DFT results

- Th<sub>2</sub>AuSi<sub>3</sub> (space group P-6m2): r2SCAN resistivity times mean free path along worst axis 44.4 ×10⁻¹⁶ Ω m²
- ScHf<sub>3</sub>Pt<sub>12</sub> (space group P4/mmm): r2SCAN resistivity times mean free path along worst axis 31.3 ×10⁻¹⁶ Ω m²
- Sc2HfZn5 (space group I4/mmm): r2SCAN resistivity times mean free path along worst axis 24.8 ×10⁻¹⁶ Ω m², spin polarisation of current -16 %
- CaCuZnSi2 (space group I-4m2): r2SCAN resistivity times mean free path along worst axis 20.7 ×10⁻¹⁶ Ω m²
- Au<sub>6</sub>Zn<sub>8</sub>Ga (space group R-3): r2SCAN resistivity times mean free path along worst axis 15.4 ×10⁻¹⁶ Ω m²
- Zr<sub>2</sub>PtAl<sub>3</sub> (space group P6<sub>3</sub>/mmc): r2SCAN resistivity times mean free path along worst axis 37.9 ×10⁻¹⁶ Ω m²
- CuAg<sub>2</sub>Au<sub>9</sub> (space group P4/mmm): r2SCAN resistivity times mean free path along worst axis 10.3 ×10⁻¹⁶ Ω m²
- LuCu<sub>4</sub>Al (space group Cmmm): r2SCAN resistivity times mean free path along worst axis 10.8 ×10⁻¹⁶ Ω m²
- Ti<sub>2</sub>Cr<sub>3</sub>Mn (space group R-3m): r2SCAN resistivity times mean free path along worst axis 57.4 ×10⁻¹⁶ Ω m²
- MgRh<sub>5</sub> (space group Cmmm): r2SCAN resistivity times mean free path along worst axis 13.1 ×10⁻¹⁶ Ω m²
- ScMnGa<sub>5</sub> (space group P4/mmm): r2SCAN resistivity times mean free path along worst axis 19.3 ×10⁻¹⁶ Ω m²
- LaPd3Zn9 (space group C2/m): r2SCAN resistivity times mean free path along worst axis 15.1 ×10⁻¹⁶ Ω m²
- Hf<sub>2</sub>Zr<sub>2</sub>Ni<sub>2</sub>In<sub>5</sub> (space group P2/m): r2SCAN resistivity times mean free path along worst axis 37.8 ×10⁻¹⁶ Ω m²
- Ti<sub>4</sub>Pd<sub>2</sub>Zn (space group R-3m): r2SCAN resistivity times mean free path along worst axis 24.7 ×10⁻¹⁶ Ω m²
- Sr<sub>2</sub>Au<sub>6</sub>Ga<sub>3</sub> (space group R-3c): r2SCAN resistivity times mean free path along worst axis 33.2 ×10⁻¹⁶ Ω m²
- Y<sub>2</sub>TiRh<sub>5</sub>B<sub>2</sub> (space group P4/mbm): r2SCAN resistivity times mean free path along worst axis 67.7 ×10⁻¹⁶ Ω m²
- AgCuSn<sub>2</sub>Te<sub>4</sub> (space group Fmm2): r2SCAN+rVV10 resistivity times mean free path along worst axis 120 ×10⁻¹⁶ Ω m²
- CoRhSe<sub>4</sub> (space group P2<sub>1</sub>/c): r2SCAN resistivity times mean free path along worst axis 66.2 ×10⁻¹⁶ Ω m², spin polarisation of current 50 %
- Au<sub>8</sub>Al<sub>2</sub>Ge (space group C2/m): r2SCAN resistivity times mean free path along worst axis 17.9 ×10⁻¹⁶ Ω m²
- ordered RhIn<sub>0.5</sub>Ga<sub>0.5</sub> (space group P4/mmm): r2SCAN resistivity times mean free path along worst axis 20.2 ×10⁻¹⁶ Ω m²
- La<sub>2</sub>Y (space group P-3m1): r2SCAN resistivity times mean free path along worst axis 20.7 ×10⁻¹⁶ Ω m², spin polarisation of current 1 %
- Ta5Mo4Co (space group P4/mmm): r2SCAN resistivity times mean free path along worst axis 18.2 ×10⁻¹⁶ Ω m², spin polarisation of current -5 %
- FeNi<sub>6</sub>Al<sub>3</sub> (space group P2<sub>1</sub>/m): r2SCAN resistivity times mean free path along worst axis 18.9 ×10⁻¹⁶ Ω m², spin polarisation of current 56 %
- Y<sub>4</sub>CoIr (space group C2/c): r2SCAN resistivity times mean free path along worst axis 58.6 ×10⁻¹⁶ Ω m², spin polarisation of current -38 %